- BaMgBiH (space group P3m1): r²SCAN unit cell volume (Z = 1) 107.6 Å³, volume per atom 26.89 Å³
- ordered V6Zn0.5Hg1.5N (space group No. 107): SevenNet-0 (machine-learned potential) unit cell volume (36 atoms) 495.1 Å³
- PbInBr3 (space group No. 148): BEEF-vdW unit cell volume (hexagonal axes, Z = 6) 1259 Å³
- Hf2WPtSi4 (space group Pm): PET-OMat-S (machine-learned potential) unit cell volume (Z = 1) 130.3 Å³
- BaLaAu2Sn2 (space group No. 164): r²SCAN unit cell volume 173.4 Å³, number of atoms in the cell 6
- MoMn5C3 (space group Cm): GGA-PBEsol unit cell volume 177.3 Å³, number of formula units Z 2
- CdHg4Se3Te2 (space group No. 44): r²SCAN unit cell volume 635.4 Å³, number of formula units Z 2, volume per atom 31.77 Å³
- Mg2Hg2STe3 (space group No. 160): SevenNet-l3i5 (machine-learned potential) unit cell volume (hexagonal axes) 794.1 Å³, number of formula units Z 3
- fcc titanium: WC unit cell volume 66.96 Å³, number of atoms in the cell 4
- Ge3SSeTe (space group No. 8): GGA-PBE unit cell volume (12 atoms) 293.0 Å³
- ordered SrZr0.5Ti0.5O3 (space group No. 123): MACE-MPA-0 (machine-learned potential) unit cell volume (10 atoms) 135.8 Å³
- ordered W0.75Mo0.25Se0.5Te1.5 (space group No. 6): rev-vdW-DF2 unit cell volume 294.3 Å³, number of atoms in the cell 12
- Li2MgGeTe4 (space group No. 82): GGA-PBEsol unit cell volume (Z = 2) 490.9 Å³
- Sn2SiC (space group No. 160): DFT-LDA unit cell volume (hexagonal axes, Z = 3) 246.6 Å³
- ZrMo2SiC4 (space group No. 156): r²SCAN unit cell volume 103.2 Å³, number of atoms in the cell 8
- BiInS2 (space group Cmcm): r²SCAN unit cell volume 415.4 Å³, number of atoms in the cell 16
- RuCo4NiCu2 (space group No. 71): r²SCAN unit cell volume (16 atoms) 184.4 Å³
- Ru2Ni2Cu3 (space group No. 160): r²SCAN unit cell volume (hexagonal axes, 21 atoms) 250.9 Å³, volume per atom 11.95 Å³
- NaAgIn2Se4 (space group No. 166): r2SCAN+rVV10 unit cell volume (hexagonal axes, Z = 3) 549.1 Å³, volume per atom 22.88 Å³
- In2AlSb3 (space group No. 119): GGA-PBEsol unit cell volume 392.9 Å³, number of atoms in the cell 12, volume per atom 32.74 Å³
- SrMn3O(PO4)3 (space group P21/m): r2SCAN+U unit cell volume (Z = 2) 480.0 Å³
- La2ScAlO6 (space group No. 225): LAK unit cell volume (40 atoms) 491.7 Å³
- PdAuAl2 (space group No. 225): r²SCAN unit cell volume (16 atoms) 240.5 Å³
- CaLaNi4 (space group No. 216): r²SCAN unit cell volume (Z = 4) 374.4 Å³, volume per atom 15.60 Å³